Simulation summary

Calculations on triclinic Y2FeS5 (P-1, #2) with HSE06+D3 yield a cell volume V of 591.7 Å³ and a number of formula units Z of 4.
Calculations on Ba2Au (Fm-3m) with r²SCAN+rVV10 yield a volume of the unit cell (Z = 4) of 484.3 Å³ and a volume per atom of 40.36 Å³.
With PET-OMAD-S (machine-learned potential), we obtain for SrY4Pt4 (C2/m) a unit-cell volume (Z = 2) of 446.6 Å³.
Calculations on NiCuAl2 (P4/mmm) with r²SCAN yield a volume of the conventional unit cell (4 atoms) of 49.03 Å³.
Calculations on orthorhombic Ag4Au2Cu (Immm, #71) with PET-OMat-S (machine-learned potential) yield a cell volume V of 238.6 Å³, a number of atoms in the cell of 14 and a volume per atom of 17.04 Å³.
With SevenNet-0 (machine-learned potential), we obtain for NaCl a volume of the unit cell (Z = 4) of 184.0 Å³.
Calculations on rhombohedral YMg3 (R-3m, #166) with GGA-PBE yield a conventional cell volume (hexagonal axes, 60 atoms) of 1521 Å³.
With GGA-PBEsol, we obtain for tetragonal Ti6Rh2MnCo3 (I4mm, #107) a cell volume V of 317.8 Å³ and a number of formula units Z of 2.
Calculations on rhombohedral Pb3HgSe3Te (R3m, #160) with MACE-MPA-0 (machine-learned potential) yield a unit-cell volume (hexagonal axes) of 713.4 Å³ and a number of formula units Z of 3.
With HSE, we obtain for baddeleyite-type TiO2 (P21/c, #14) a cell volume of 115.1 Å³ and a number of formula units Z of 4.
With SCAN+rVV10, we obtain for trigonal LiRhTe2 (P-3m1, #164) a conventional cell volume (Z = 1) of 84.63 Å³ and a volume per atom of 21.16 Å³.
With GGA-PBEsol, we obtain for monoclinic CsK2Ag2H5 (C2/m, #12) a unit-cell volume of 361.8 Å³ and a number of atoms in the cell of 20.
With r²SCAN, we obtain for rhombohedral Nb2In4C5 (R-3m, #166) a volume of the unit cell (hexagonal axes, 33 atoms) of 483.1 Å³.
Calculations on cubic Au3Sn5P6 (I-43m, #217) with r²SCAN+rVV10 yield a unit cell volume (56 atoms) of 1257 Å³ and a volume per atom of 22.44 Å³.
With HSE, we obtain for monoclinic Ta5W (C2/m, #12) a volume of the unit cell (12 atoms) of 212.3 Å³.
Calculations on monoclinic Hf3TiRh4Si4 (Cm, #8) with r²SCAN yield a unit-cell volume of 735.3 Å³, a number of formula units Z of 4 and a volume per atom of 15.32 Å³.